Calculations on orthorhombic Sn3Se2Te (Immm, #71) with DFT (PBEsol) yield a conventional cell volume of 335.0 Å³ and a number of formula units Z of 2. Calculations on tetragonal Mg2Ir5SiB2 (P4/mbm, #127) with r2SCAN meta-GGA yield a cell volume V of 252.2 Å³ and a number of atoms in the cell of 20. With PBE+U, we obtain for triclinic MgCr2P4O14 (P-1, #2) a unit cell volume of 246.8 Å³ and a number of atoms in the cell of 21. With r2SCAN meta-GGA, we obtain for tetragonal yttrium indium hydride (Y2InH2) (I4/mmm, #139) a unit cell volume of 175.1 Å³ and a number of atoms in the cell of 10. Calculations on spinel iron chromite with PBE+D3 (remark: D3 may have made this false) yield a unit-cell volume (Z = 8) of 576.8 Å³ and a volume per atom of 10.30 Å³. Calculations on monoclinic rubidium potassium palladium arsenide (Rb3KPd2As2) (Pm, #6) with r2SCAN+rVV10 yield a volume of the unit cell of 234.7 Å³, a number of formula units Z of 1 and a volume per atom of 29.34 Å³. Calculations on monoclinic Ta2PdSe4S2 (C2/m, #12) with r2SCAN+rVV10 yield a unit cell volume of 387.7 Å³ and a number of formula units Z of 2. Calculations on trigonal Zr9O2N4 (P-3c1, #165) with r2SCAN meta-GGA yield a volume of the conventional unit cell of 433.2 Å³, a number of atoms in the cell of 30 and a volume per atom of 14.44 Å³. With r2SCAN+rVV10, we obtain for cubic cesium lead tin bromide (Cs2PbSnBr6) (Fm-3m, #225) a unit cell volume (40 atoms) of 1585 Å³. With HSE06 hybrid DFT, we obtain for tetragonal intermetallic TaVCu6Zn4 (I4/mmm, #139) a unit cell volume (Z = 2) of 318.3 Å³. With r2SCAN+U+rVV10, we obtain for triclinic CrRuSbO7 (P-1, #2) a volume of the conventional unit cell of 210.6 Å³ and a number of atoms in the cell of 20. With HSE06 hybrid DFT, we obtain for tetragonal intermetallic Ti2TaSn (P42/mmc, #131) a unit cell volume of 144.3 Å³ and a number of atoms in the cell of 8. With r2SCAN+rVV10, we obtain for C14H10N4 (P21/c) a volume of the conventional unit cell (Z = 2) of 542.6 Å³ and a volume per atom of 9.690 Å³. Calculations on cubic intermetallic TiMoHf2 (Fm-3m, #225) with DFT (PBE) yield a conventional cell volume (16 atoms) of 306.5 Å³ and a volume per atom of 19.16 Å³. With r2SCAN+D3, we obtain for monoclinic C2H4O2Se2 (P21, #4) a cell volume V (Z = 2) of 298.0 Å³ and a volume per atom of 14.90 Å³. Calculations on tetragonal lutetium vanadium germanide (LuVGe) (I4/mmm, #139) with DFT (PBE) yield a cell volume V (Z = 4) of 224.0 Å³. Calculations on rhombohedral magnesium platinum silicide (Mg2Pt3Si) (R-3m, #166) with SevenNet-l3i5 (machine-learned potential) yield a cell volume (hexagonal axes) of 295.4 Å³ and a number of atoms in the cell of 18. Calculations on Ta8Cd (I4/mmm) with MS0 yield a cell volume V of 320.2 Å³, a number of atoms in the cell of 18 and a volume per atom of 17.79 Å³. Calculations on tetragonal strontium peroxide (P42/mnm, #136) with BEEF-vdW yield a unit cell volume (Z = 2) of 96.82 Å³. With PET-OMat-S (machine-learned potential), we obtain for tetragonal perovskite lead titanate (remark: doubtful: it relaxed to a cell whose proportions differ from the given one's by over 8%) a unit cell volume of 70.22 Å³ and a number of atoms in the cell of 5. With r2SCAN+rVV10, we obtain for triclinic C15H11ClLiN3O4 (P-1, #2) a cell volume V of 693.0 Å³ and a number of atoms in the cell of 70. Calculations on monoclinic Li2AgPSeS3 (Cm, #8) with r2SCAN meta-GGA yield a conventional cell volume (Z = 2) of 330.9 Å³ and a volume per atom of 20.68 Å³. With optB86b-vdW, we obtain for trigonal Y2PBr2 (P-3m1, #164) a unit cell volume of 132.8 Å³, a number of formula units Z of 1 and a volume per atom of 26.56 Å³. Calculations on tetragonal ThNiAuGaAl (P4/nmm, #129) with r2SCAN meta-GGA yield a cell volume V (10 atoms) of 184.0 Å³. Calculations on LiAuB2C2 (Imm2) with PET-OMAD-S (machine-learned potential) yield a volume of the conventional unit cell of 230.7 Å³ and a number of formula units Z of 4. Calculations on Mg16Sn8Ge8AsP31 (P1) with r2SCANh yield a cell volume V of 1501 Å³ and a number of formula units Z of 1. With r2SCAN+rVV10, we obtain for monoclinic strontium lead telluride (SrPb5Te6) (C2/m, #12) a conventional cell volume of 834.2 Å³ and a number of formula units Z of 2. Calculations on monoclinic AgFe2SbTe4 (C2, #5) with r2SCAN meta-GGA yield a unit-cell volume (Z = 2) of 509.7 Å³ and a volume per atom of 31.86 Å³. With rVV10, we obtain for SiSSe (Ima2) a unit cell volume of 318.1 Å³ and a number of formula units Z of 4. With r2SCAN meta-GGA, we obtain for trigonal yttrium copper scandium oxide (YCu2ScO4) (P-3m1, #164) a volume of the conventional unit cell of 112.3 Å³ and a number of formula units Z of 1. With revPBE, we obtain for SbF3 (Ama2) a volume of the unit cell (16 atoms) of 364.2 Å³. Calculations on Cs2NaInH6 (Fm-3m) with PET-MAD-S 1.6 (machine-learned potential) yield a conventional cell volume (40 atoms) of 699.1 Å³ and a volume per atom of 17.48 Å³.